Calculated properties

trigonal AuAgCo₆In₄ [P3m1] by PBEsol → volume of the conventional unit cell 176.8 Å³, number of formula units Z 1
monoclinic Zn₆SSe₂Te₃ [Pm] by PBEsol → conventional cell volume 293.6 Å³, number of atoms in the cell 12
orthorhombic Ba₄B₁₁O₂₀F [Cmc2₁] by r2SCAN → conventional cell volume (144 atoms) 1748 Å³, volume per atom 12.14 Å³
willemite-II Si3N4 [I-43d] by PET-MAD-S 1.6 (machine-learned potential) → unit-cell volume 267.7 Å³, number of atoms in the cell 28